Simulation summary

Ge3Si5 [R3m, No. 160] by DFT-r2SCAN -> unit cell volume (hexagonal axes, 24 atoms) 505.2 Å³
Mn6Co5Ge [Cmmm] by DFT-r2SCAN -> cell volume 290.9 Å³, number of atoms in the cell 24